DFT results

Q: What does r2SCAN+rVV10 give for TcReV2 in #225?
A: The total magnetic moment per formula unit is 0.00 μB.

Task: estimate the r2SCAN+U result for FeLiF4 in #5.
Answer: magnetic moment 0.00 μB per formula unit

Task: estimate the r2SCAN+SOC result for Cu2NiFe in #99.
Answer: magnetic moment 3.45 μB/formula unit

Task: estimate the r2SCAN+U result for Rb2Pu3OsO12 in P-1.
Answer: net magnetic moment 0.00 μB per formula unit

Q: What does r2SCAN+rVV10 give for LaCo2B2C in I4/mmm?
A: The magnetic moment is 0.00 μB/formula unit.

Task: estimate the r²SCAN result for LuVOs in Imma.
Answer: net moment per formula unit 0.00 μB

Q: What does r2SCAN+rVV10 give for TcRb6P4 in #186?
A: The total magnetic moment per formula unit is 0.00 μB.

Q: What does HSE06+D3 give for MgSbO2Cl in P21/m?
A: The total magnetic moment is 0.00 μB per formula unit.

Q: What does BEEF-vdW give for Sn2VTiS8 in #10 (remark: another spin order may be lower)?
A: The total magnetic moment is 0.90 μB per formula unit.

Task: estimate the r2SCAN+rVV10 result for TlMnZrTe3 in Cmcm.
Answer: magnetic moment 4.00 μB/formula unit

Q: What does r²SCAN give for Bi3TeO9B in #173?
A: The total magnetic moment per formula unit is 0.00 μB.

Task: estimate the r²SCAN result for BiAuLi2 in #63.
Answer: magnetic moment per formula unit 0.00 μB